DFT results

Within HSE06, MgV4O10 in Amm2 is found to have a conventional cell volume of 405.3 Å³ and a number of formula units Z of 2. monoclinic Hf2ScLaO7 in C2, No. 5 was studied in CHGNet 0.3.0 (machine-learned potential), where its conventional cell volume (Z = 2) equals 360.8 Å³. rhombohedral LaCaPS in R3m, No. 160 was studied in PBEsol, where its conventional cell volume (hexagonal axes, 12 atoms) equals 299.4 Å³. rhombohedral ArBeB2O3F2 in R32, No. 155 was studied in HSE06, where its conventional cell volume (hexagonal axes, Z = 3) equals 462.0 Å³. Within r²SCAN+rVV10, rhombohedral Al5P2As3 in R3m, No. 160 is found to have a conventional cell volume (hexagonal axes) of 653.5 Å³ and a number of formula units Z of 3. Within PBE, rhombohedral sodium lutetium sulfide in R-3m, No. 166 is found to have a conventional cell volume (hexagonal axes) of 264.6 Å³ and a number of formula units Z of 3. Within LC-ωPBE, TaNO in I41md is found to have a conventional cell volume of 154.4 Å³, a number of atoms in the cell of 12 and a volume per atom of 12.86 Å³. Within r2SCAN, monoclinic Ir2Y5 in C2/c, No. 15 is found to have a conventional cell volume of 739.2 Å³ and a number of atoms in the cell of 28. TaW3S4Te4 in Pm was studied in r²SCAN+D3(BJ), where its conventional cell volume equals 266.8 Å³, its number of atoms in the cell equals 12 and its volume per atom equals 22.24 Å³. Within SG4, tetragonal In4AuAgSc6 in I4/mmm, No. 139 is found to have a conventional cell volume of 502.4 Å³ and a number of formula units Z of 2. tetragonal InKRb2F6 in P4_2/mmc, No. 131 was studied in r2SCAN, where its conventional cell volume (Z = 2) equals 466.8 Å³. Within Stillinger-Weber (force field), trigonal Zn3Hg2CdTe6 in P3m1, No. 156 is found to have a conventional cell volume (Z = 1) of 371.3 Å³ and a volume per atom of 30.94 Å³. monoclinic sodium hydroxide was studied in PBEsol, where its conventional cell volume equals 62.47 Å³ and its number of atoms in the cell equals 6. hexagonal GaNiPtSc in P6_3mc, No. 186 was studied in PBEsol, where its conventional cell volume (Z = 2) equals 123.5 Å³. Within r2SCAN, Sc3BN in P3m1 is found to have a conventional cell volume of 78.05 Å³ and a number of formula units Z of 1. Sn in Pm-3m was studied in PBE, where its conventional cell volume equals 29.20 Å³, its number of atoms in the cell equals 1 and its volume per atom equals 29.20 Å³. Within LDA, HfReS2Se2 in P-6m2 is found to have a conventional cell volume of 120.4 Å³, a number of atoms in the cell of 6 and a volume per atom of 20.06 Å³. Within r2SCAN, monoclinic Ni2Ca2P in C2/c, No. 15 is found to have a conventional cell volume of 357.0 Å³ and a number of atoms in the cell of 20. Within HSE06+D3, monoclinic NbOBrI2 in C2/m, No. 12 is found to have a conventional cell volume of 611.3 Å³, a number of formula units Z of 4 and a volume per atom of 30.57 Å³. orthorhombic Ni6PdCo5 in Cmmm, No. 65 was studied in PBEsol, where its conventional cell volume equals 259.3 Å³ and its number of formula units Z equals 2. Within r²SCAN+rVV10, orthorhombic InTl2Br3 in Cmcm, No. 63 is found to have a conventional cell volume (24 atoms) of 776.2 Å³. Within r²SCAN+U, triclinic VYb2F8 in P-1, No. 2 is found to have a conventional cell volume (Z = 1) of 144.0 Å³. Within PBEsol, trigonal Bi2Ni in P31m, No. 157 is found to have a conventional cell volume (Z = 3) of 210.0 Å³. Within PBE+D3(BJ), tetragonal ordered Cs0.5Rb0.5Cl in P4/mmm, No. 123 is found to have a conventional cell volume of 133.6 Å³ and a number of atoms in the cell of 4. Within r2SCAN, orthorhombic AuRh2Mg3 in Cmmm, No. 65 is found to have a conventional cell volume of 185.1 Å³ and a number of atoms in the cell of 12. monoclinic Pb2P2S7 in C2, No. 5 was studied in PBEsol, where its conventional cell volume equals 525.0 Å³ and its number of atoms in the cell equals 22. hexagonal Ga2Cr in P6/mmm, No. 191 was studied in r2SCAN, where its conventional cell volume equals 46.46 Å³ and its number of formula units Z equals 1. tetragonal AgCs5O2Te in P4/mmm, No. 123 was studied in TPSS, where its conventional cell volume (9 atoms) equals 361.7 Å³. Ga5As4Sb in I-4m2 was studied in MACE-MPA-0 (machine-learned potential), where its conventional cell volume equals 496.4 Å³ and its number of atoms in the cell equals 20. Within SOGGA, tetragonal Al3CuPd2 in P4/mmm, No. 123 is found to have a conventional cell volume of 81.68 Å³ and a number of atoms in the cell of 6. orthorhombic MoW2Nb in Immm, No. 71 was studied in MACE-MPA-0 (machine-learned potential), where its conventional cell volume (8 atoms) equals 131.7 Å³. Within HSE06+D3, SiAsS in P2221 is found to have a conventional cell volume (Z = 4) of 257.5 Å³ and a volume per atom of 21.46 Å³.